Calculated properties

DFT-r2SCAN predicts that MgNiPdSn intermetallic (F-43m, No. 216) has a distance between the nearest magnesium and palladium atoms of 2.73 Å and a distance between the nearest nickel and tin atoms of 2.73 Å.

DFT (LDA) predicts that Sc5S2 (C2/c) (face: (1 0 0)) has a surface energy of the most stable (100) termination of 1.14 J/m² and a work function of the most stable (100) termination of 2.99 eV.